Simulation summary

Q: What does WC give for hexagonal MoP?
A: The cell volume is 28.57 Å³ and the number of formula units Z is 1.

Task: estimate the PBEsol, at 300 K with vibrations, on the crystal relaxed again in that result for cubic Sc2O3.
Answer: conventional cell volume 948.0 Å³ and number of formula units Z 16

Q: What does PBE give for ordered Hf0.5Zr0.5O2 (#65)?
A: The volume of the unit cell (12 atoms) is 154.6 Å³.

Q: What does PET-OMat-S (machine-learned potential) give for Nb1 Rh4 Sn2 V1 (#65) (remark: not the ground state)?
A: The cell volume (16 atoms) is 256.0 Å³.

Q: What does r2SCAN+D3(BJ)-ATM give for NbZr4TiN6 (P4mm)?
A: The cell volume (12 atoms) is 136.8 Å³.

Q: What does HSE06 give for Mo3 N4 Ti1 (#187)?
A: The volume of the conventional unit cell is 77.68 Å³ and the number of atoms in the cell is 8.

Q: What does r2SCAN give for Ag2HfO3 (R3c)?
A: The unit cell volume (hexagonal axes) is 1076 Å³ and the number of formula units Z is 12.

Q: What does PET-OMat-S (machine-learned potential) give for Co1 Fe3 Mn2 (#156)?
A: The conventional cell volume (6 atoms) is 61.94 Å³.

Q: What does HSE06 give for Cu3 Ti2 W2 (#156)?
A: The unit cell volume is 98.70 Å³ and the number of atoms in the cell is 7.

Task: estimate the HSE06 result for Ba1 Fe4 Mn1 O8 (#162).
Answer: volume of the unit cell 182.3 Å³ and number of atoms in the cell 14

Task: estimate the PBE+D3 result for L12 Pd3Sn (#221).
Answer: unit cell volume 63.32 Å³, number of formula units Z 1 and volume per atom 15.83 Å³

Q: What does r2SCAN give for Zr2CN (Fd-3m)?
A: The cell volume V (64 atoms) is 805.1 Å³.